DFT results

We ran r2SCAN on Cu2OTi4 [Fd-3m] and found that its formation energy is -0.97 eV per atom. When As2Ti [I4/mcm] is calculated with r2SCAN, the formation energy is -0.65 eV per atom. When CaCeF6 [Fm-3m] is calculated with r2SCAN, the formation energy is -4.03 eV per atom. We ran r2SCAN+U on Cl6FeK2Mn [I4/m] and found that its formation energy is -1.76 eV per atom. We ran r2SCAN on CeO5U [C2/c] and found that its formation energy is -3.40 eV per atom. When Bi3Mn2O7 [P21] is calculated with r2SCAN+U, the formation energy is -1.57 eV per atom. When Al5Se4Te4 [F-43m] is calculated with r2SCAN, the formation energy is -0.64 eV per atom. When CaSnGe6Se8 [Immm] is calculated with r2SCAN, the formation energy is -0.41 eV per atom. We ran r2SCAN on GdNiSn [Pnma] and found that its formation energy is -0.65 eV per atom. We ran r2SCAN on CaGa2Ir2 [I4/mmm] and found that its formation energy is -0.61 eV per atom. We ran r2SCAN on AlFeGaSe4 [P222] and found that its formation energy is -0.72 eV per atom. We ran PBEsol+D3(BJ) on BaCsN3O6 [R3] and found that its formation energy is -1.17 eV per atom. We ran r2SCAN+SOC on SrIn2Bi [Pmmn] (remark: doubtful: it includes the strain energy of another functional's geometry) and found that its formation energy is -0.44 eV per atom. When Cu3Sc [Pmmn] is calculated with r2SCAN, the formation energy is -0.19 eV per atom. We ran r2SCAN on Ag2Au3Pt2 [C2/m] and found that its formation energy is -0.01 eV per atom. We ran vdW-DF2 on Ga2LaNiPt4 [R-3m] and found that its formation energy is -0.66 eV per atom. We ran r2SCAN on AgBi2Pd9 [P4/mmm] and found that its formation energy is -0.19 eV per atom. When Ca4Ga3Sn [Pmm2] is calculated with r2SCAN, the formation energy is -0.60 eV per atom. Experimentally, O5V2 (Pmmn) has a formation enthalpy of -373 kcal/mol (298 K). When α-O5V2 [Pmmn] is calculated with vdW-DF3-opt2, the formation energy is -2.43 eV per atom. When Ca2SeTe [R-3m] is calculated with r2SCAN+rVV10, the formation energy is -2.11 eV per atom. We ran r2SCAN+rVV10 on AsCaNSr2 [P4/mmm] and found that its formation energy is -1.17 eV per atom. When a randomly mixed alloy of Ta0.5Cr0.5Si2 [P6222] is calculated with r2SCAN, the formation energy is -0.28 eV per atom. We ran r2SCAN on Y3Mg2Cu3 [P63/mcm] and found that its formation energy is -0.19 eV per atom. When AgAlCdTe3 [I-42d] is calculated with r2SCAN, the formation energy is -0.47 eV per atom.